Simulation summary

Ti6In2N (Fm-3m, cubic) by PBEsol -> cell volume 565.4 Å³, number of atoms in the cell 36
ZrSn3Te8 (R-3m) by PET-OMAD-S (machine-learned potential) -> conventional cell volume (hexagonal axes) 1106 Å³, number of formula units Z 3
BaSrHfSe4 (Pm, monoclinic) by MACE-MPA-0+D3(BJ) (machine-learned potential) -> unit cell volume 438.0 Å³, number of atoms in the cell 14, volume per atom 31.28 Å³
ZrTiNb (C2/m, monoclinic) by r²SCAN -> volume of the conventional unit cell (Z = 4) 234.7 Å³, volume per atom 19.56 Å³